According to r2SCAN+rVV10, Am2BaS4 in Pnma has an E_f of -2.2 eV atom⁻¹.